Y3Cd2Ga4Si2 (space group P-3m1) was studied in r2SCAN, where its volume of the conventional unit cell equals 236.7 Å³ and its number of atoms in the cell equals 11. Y2Co3ZnGe4 (space group P-4m2) was studied in r2SCAN, where its volume of the conventional unit cell equals 162.4 Å³ and its number of formula units Z equals 1. Within r2SCAN, RbMnTc2O8 (space group P-3) is found to have a volume of the conventional unit cell of 205.8 Å³ and a number of formula units Z of 1. Within OFR2, CuBa$_{2}$F$_{6}$ (space group I4/mmm) is found to have a volume of the conventional unit cell (Z = 2) of 260.9 Å³. AlCu$_{2}$Ta (space group P4mm) was studied in PBEsol, where its volume of the conventional unit cell (Z = 1) equals 54.80 Å³. Within r2SCAN, Pd$_{5}$Fe (space group Cmmm) is found to have a volume of the conventional unit cell of 174.8 Å³ and a number of atoms in the cell of 12. Ga$_{2}$PtRhTi$_{2}$ (space group P$\bar{6}$m2) was studied in BLYP, where its volume of the conventional unit cell (6 atoms) equals 95.38 Å³ and its volume per atom equals 15.90 Å³. Ca2Cu2VO5 (space group Cmmm) was studied in PBE+U, where its volume of the conventional unit cell equals 254.4 Å³, its number of formula units Z equals 2 and its volume per atom equals 12.72 Å³. B2 ReTi was studied in r2SCAN, where its volume of the conventional unit cell (2 atoms) equals 29.90 Å³. Within r²SCAN+rVV10, C$_{16}$H$_{14}$O$_{2}$ (space group P2$_{1}$) is found to have a volume of the conventional unit cell of 585.0 Å³, a number of atoms in the cell of 64 and a volume per atom of 9.140 Å³. Rb2ScAlF4Cl4 (space group I4/mmm) was studied in PBEsol, where its volume of the conventional unit cell equals 498.6 Å³ and its number of atoms in the cell equals 24. CuRe2O6 (space group Immm) was studied in r2SCAN, where its volume of the conventional unit cell (36 atoms) equals 401.8 Å³. Within PBE, In2NP (space group R3m) is found to have a volume of the conventional unit cell (hexagonal axes) of 250.9 Å³, a number of atoms in the cell of 12 and a volume per atom of 20.91 Å³. In$_{3}$GdYb$_{2}$ (space group P$\bar{3}$m1) was studied in PET-OMat-S (machine-learned potential), where its volume of the conventional unit cell equals 157.5 Å³ and its number of formula units Z equals 1. Within PBE+U, potassium wolframate (K$_{2}$WO$_{4}$) (space group C2/m) is found to have a volume of the conventional unit cell of 543.5 Å³ and a number of formula units Z of 4. Within r2SCAN, Y4MgAgAl2 (space group R-3m) is found to have a volume of the conventional unit cell (hexagonal axes, 24 atoms) of 589.2 Å³. Within BEEF-vdW, Mo2WB2 (space group P4/mbm) is found to have a volume of the conventional unit cell of 115.8 Å³ and a number of atoms in the cell of 10. Within r2SCAN, Sn$_{3}$Pt$_{12}$Rh (space group P4/mmm) is found to have a volume of the conventional unit cell (Z = 1) of 256.2 Å³. Within HSE12s, Au$_{3}$Ag$_{2}$MgCa (space group C2) is found to have a volume of the conventional unit cell (14 atoms) of 279.6 Å³ and a volume per atom of 19.97 Å³. Within r²SCAN+rVV10, AgTe (space group P2$_{1}$/c) is found to have a volume of the conventional unit cell (8 atoms) of 209.5 Å³ and a volume per atom of 26.19 Å³. Within r²SCAN+rVV10, AlZnAsS (space group Pmn2$_{1}$) is found to have a volume of the conventional unit cell of 167.8 Å³ and a number of atoms in the cell of 8. GeTi$_{3}$O$_{8}$ (space group C2/m) was studied in PBE, where its volume of the conventional unit cell equals 252.7 Å³, its number of formula units Z equals 2 and its volume per atom equals 10.53 Å³. Ga$_{2}$Pd$_{9}$Hf (space group P4/mmm) was studied in HSE06, where its volume of the conventional unit cell equals 181.3 Å³ and its number of atoms in the cell equals 12. Within GFN1-xTB (tight binding), Ti$_{3}$HfSe$_{8}$ (space group I$\bar{4}$2m) (remark: doubtful) is found to have a volume of the conventional unit cell (24 atoms) of 487.4 Å³.